compound  symmetry  theory  result
CoRh3Pt2Al8  Cm  HSE06  volume of the conventional unit cell (28 atoms) 401.6 Å³
La2Mo2O7  I41/a  r2SCAN+U  volume of the conventional unit cell (Z = 4) 600.2 Å³
NbF  C2/m  r2SCAN+rVV10  volume of the conventional unit cell (8 atoms) 110.4 Å³
LiBiS3  R-3c  PBE  volume of the conventional unit cell (hexagonal axes, 30 atoms) 694.7 Å³
BaAlInSe2Te2  Ama2  r2SCAN+D3(BJ)-ATM  volume of the conventional unit cell (28 atoms) 942.5 Å³; volume per atom 33.66 Å³
AgSe  I4/m  SevenNet-0 (machine-learned potential)  volume of the conventional unit cell 432.2 Å³; number of atoms in the cell 16
TiMo2Si6  C222  PET-OMat-S (machine-learned potential)  volume of the conventional unit cell 246.2 Å³; number of atoms in the cell 18
Sn7C  Amm2  PBEsol  volume of the conventional unit cell (16 atoms) 470.3 Å³; volume per atom 29.39 Å³
ZnCoF6  R-3  r2SCAN  volume of the conventional unit cell (hexagonal axes) 287.5 Å³; number of formula units Z 3
ZnO  P42/mnm  PBEsol  volume of the conventional unit cell (8 atoms) 99.27 Å³
Ta2TiWSi4  Pmm2  r2SCAN  volume of the conventional unit cell 122.1 Å³; number of formula units Z 1; volume per atom 15.27 Å³
HfTiZn4Al2  P-6m2  PET-OMat-S (machine-learned potential)  volume of the conventional unit cell 131.8 Å³; number of formula units Z 1
Hf6SnC  R-3  r2SCAN  volume of the conventional unit cell (hexagonal axes, 24 atoms) 482.2 Å³; volume per atom 20.09 Å³
SnCdS2  P4/mmm  r2SCAN  volume of the conventional unit cell 88.86 Å³; number of atoms in the cell 4
ZnTiO3  Pnma  PBEsol  volume of the conventional unit cell 196.9 Å³; number of formula units Z 4
K2NiAs2  Cmcm  r2SCAN+rVV10  volume of the conventional unit cell 538.4 Å³; number of atoms in the cell 20